{"compound": "R-3c Zr3O(0001)/Fm-3m Rh(111) interface", "method": "r2SCAN+rVV10", "work of separation per unit area [J m⁻²]": 5.87, "d_min (film–substrate) [Å]": 2.48, "work function difference (film minus the substrate) [eV]": -0.71}
{"compound": "Sr2Pd3As5", "space_group": "Ibam", "method": "DFT-r2SCAN", "V/N [Å³/atom]": 20.6}
{"compound": "LiSc(CN2)2", "space_group": "Pbcn", "method": "DFT-r2SCAN", "⟨V_Bader⟩(Li) [Å³]": 3.5, "⟨V_Bader⟩(Sc) [Å³]": 8.8, "⟨V_Bader⟩(C) [Å³]": 6.2, "⟨V_Bader⟩(N) [Å³]": 16.8}
{"compound": "ScRhSb", "space_group": "F-43m", "method": "DFT-r2SCAN", "elastic stiffness constant C11 [GPa]": 195, "elastic stiffness constant C12 [GPa]": 86.5, "elastic stiffness constant C44 [GPa]": 44.8}